First-principles data

* Rb3Y3TiSe8 (R-3m): r2SCAN+rVV10 unit-cell volume (hexagonal axes) 1381 Å³, number of formula units Z 3